Simulation summary

orthorhombic AuCa in #63; DFT (r2SCAN); heat capacity at constant volume (50 K) 25.0 J/(mol K); heat capacity at constant volume (100 K) 39.8 J/(mol K); heat capacity at constant volume (200 K) 46.8 J/(mol K); heat capacity at constant volume (298 K) 48.4 J/(mol K); heat capacity at constant volume (600 K) 49.6 J/(mol K); heat capacity at constant volume (1000 K) 49.8 J/(mol K)